With r²SCAN, we obtain for PdNi₂La₄ (Cc) a ρλ figure of merit along the worst transport axis of 54.8 ×10⁻¹⁶ Ω m².
Calculations on AgPd₄Sr₂Sb₃ (P4̄m2) with r²SCAN yield an average volume per atom of 23 Å³ per atom.
With r²SCAN+rVV10, we obtain for the (013) face of AsTeSe₃ (P2₁/m) (remark: perhaps lowered by a distortion) a surface energy of 0.2 J m-2.
With PET-OMat-S (machine-learned potential), we obtain for manganese at the bismuth position in BiSc₄Te₃ (I4/mmm) (1 in 4) a substitutional energy of 1.3 eV.
Calculations on Ni(111) on IrO2(101) (rutile structure) with r²SCAN+rVV10 yield a vertical distance across the interface of 1.45 angstrom.
With HSE, we obtain for interstitial H at the TiN(111)/GaN(101̄0) interface (3.03×10¹⁴ per cm²) (remark: the contact is strongly strained; a lone dopant may differ; an idealized interface; the same calculation in r2SCAN failed its lab check on Si and Ge) an E(interstitial in GaN bulk) − E(main interface site) of 4.30 eV, an energy difference, interfacial interstitial minus principal interface site of 0.00 eV and an E(interstitial in TiN bulk) − E(main interface site) of 3.39 eV.
With r²SCANh, we obtain for AuInS2 (P42/m) a calculated Eg (direct) of 4.113 eV.
With DD-r²SCANH, we obtain for BaLi₂Te₂ (I4/mmm) a calculated energy gap of 2.4 eV.
With HSE06+D3(BJ), we obtain for NbSn₂TiSe₈ (P3m1) (-3% biaxial strain in the (0001) plane) a density of electronic states g(E) within roughly 0.4 eV on either side of the Fermi level of 0.186 states/eV per atom, a strain energy of 21.80 meV atom⁻¹ and a half-trace of the in-plane stress tensor (compression negative) of -5.393 GPa.
With r²SCAN, we obtain for Au₂AgO₄ (I4₁/a) a bandgap pressure coefficient αP of 14.2 meV/GPa, a calculated V(dE_g/dV) of -1.56 eV, a relative change in magnetic moment per unit volumetric strain, (dM/M)/(dV/V) of 0.09 and a bulk modulus of 110 GPa.
Calculations on Ti₈C₄N (R3̄m) with r²SCAN yield an average net Bader charge per Ti atom of 1.29 e, an average net Bader charge per C atom of -2.11 e and an average net Bader charge per N atom of -1.90 e.
With r²SCAN, we obtain for AgO (P2₁/c) (at 600 K) an ω at 50% κph accumulation of 78 1/cm and an ω at 90% κph accumulation of 240 1/cm.